Simulation summary

Q: What does HSE06 give for CdIn2SnSe4 [I-42m]?
A: The calculated E_g (direct) is 0.25 eV.

Task: estimate the PBE result for SrFeH₈ [P2₁/m, #11] (spin polarization neglected).
Answer: mass per unit volume 3.04 g/cm3 and cohesive energy E_c 2.68 eV/atom

Task: estimate the r²SCAN result for Mn₃NiN [P4/mmm, #123] (remark: the magnetic order is undecided).
Answer: total magnetic moment per atom 0.50 μB per atom

Task: estimate the PBEsol result for NaH [Fm-3m, #225].
Answer: hole effective mass m_h* harmonically averaged over directions 1.409 m_e, G_H 20.44 GPa, isotropic Young's modulus in the Voigt–Reuss–Hill (VRH) scheme 47.82 GPa, single-crystal elastic constant C11 47.81 GPa and single-crystal elastic constant C12 12.30 GPa

Q: What does r²SCAN give for Rb₂Sr₂Ir₂O₉ [P-6m2, #187]?
A: The mass per unit volume is 6.04 g/cm3, the energy above the lowest-energy combination of other phases is 13 meV per atom and the cohesive energy E_c is 4.67 eV/atom.

Task: estimate the TASK result for Ag2GeMoO6 [R3].
Answer: calculated offset of the lowest direct gap above the band gap from the TASK meta-GGA 0.19 eV

Task: estimate the r2SCAN+rVV10 result for C15 Laves phase BaPd₂.
Answer: mass per unit volume 9.23 g/cm3, energy above the lowest-energy combination of other phases -90 meV per atom, cohesive energy E_c 4.36 eV/atom and electronic DOS g(E_F) 0.17 per eV per atom

Q: What does r2SCAN+U give for FeScO₂ [R-3m, #166]?
A: The mean atomic volume is 13.0 Å³/atom.

Task: estimate the HSE06 result for Li2TaN2F [Pmmn].
Answer: calculated E_g (direct) 2.79 eV

Task: estimate the r²SCAN result for Pt₅InGe [P4/mmm, #123].
Answer: total magnetic moment per atom 0.00 μB per atom

Task: estimate the PBE+D3(BJ) result for an isolated sheet of NbSnS₄ [C2/m, #12] (2L).
Answer: cleavage energy E_cl 0.44 J/m2

Task: estimate the r2SCAN+D4 result for (PBrCl₂)(POCl₃) [P-1, #2].
Answer: mass per unit volume 2.28 g/cm3 and energy above the lowest-energy combination of other phases 8 meV per atom